DFT results

Compound  Symmetry  Theory  Remark  Result
calcium ferrite-type MgAl2O4  Pnma, orthorhombic  r²SCAN  -  unit-cell volume 238.6 Å³; number of formula units Z 4; volume per atom 8.520 Å³
tetragonal LiNiBr4  I-4, tetragonal  r2SCAN0  not the ground state  volume of the unit cell 371.6 Å³; number of formula units Z 2
LiTi2CoIr2Al2  P-4m2  r²SCAN  -  volume of the conventional unit cell 109.7 Å³; number of formula units Z 1
trigonal WReSSe3  P3m1, trigonal  PBE+D3(BJ)  -  cell volume 113.0 Å³; number of atoms in the cell 6; volume per atom 18.83 Å³
trigonal Al4SbAs3  P3m1, trigonal  GFN1-xTB (tight binding)  -  volume of the conventional unit cell 180.3 Å³; number of atoms in the cell 8; volume per atom 22.53 Å³
hexagonal Co4Ni3Pd  P-6m2, hexagonal  OFR2  -  cell volume (8 atoms) 87.96 Å³
rhombohedral MgSiN2  R-3m, rhombohedral  CHGNet 0.3.0 (machine-learned potential)  -  cell volume V (hexagonal axes, Z = 3) 102.7 Å³
tetragonal Li4IrO4  I4/m, tetragonal  r2SCANh  -  unit cell volume 186.5 Å³; number of formula units Z 2
trigonal Sr3Hf2SnO9  P-3m1, trigonal  SevenNet-0 (machine-learned potential)  -  unit cell volume (Z = 1) 211.5 Å³; volume per atom 14.10 Å³
CoNiCu3  Imm2  r²SCAN  -  unit cell volume 112.1 Å³; number of atoms in the cell 10; volume per atom 11.21 Å³
monoclinic Au2Al3Si5  P2/c, monoclinic  r²SCAN  -  unit cell volume 1548 Å³; number of atoms in the cell 80
2H-WSe2  -  MACE-MPA-0+D3(BJ) (machine-learned potential)  -  volume of the conventional unit cell 123.6 Å³; number of formula units Z 2